Calculated properties

According to DFT (r2SCAN), Al$_{2}$ZnPd$_{2}$Mg (space group P$\bar{3}$m1, #164) has an ε$_{2}$ at 3 eV excluding the intraband (Drude) term of 10 and an ε$_{2}$ at 5 eV excluding the intraband (Drude) term of 5.3. According to Eliashberg theory (on r²SCAN's linear response, with PBEsol's spin-orbit correction), SbSiTe3 (space group R3m) has an electronic heat capacity coefficient calculated with r2SCAN, after any correction for spin-orbit interaction of 11.08 mJ/(mol K²), an anisotropic Eliashberg Tc with the r2SCAN functional (incl. SOC correction, if any) of 3.8 K, a dimensionless e-ph coupling constant of 0.87, a superconducting transition temperature from isotropic Eliashberg theory of 3.7 K, a relative width of the superconducting gap distribution on the Fermi surface in r2SCAN, with any spin-orbit coupling correction of 32 % and an intrinsic London penetration depth from r²SCAN, with any correction for spin-orbit coupling of 98 nm.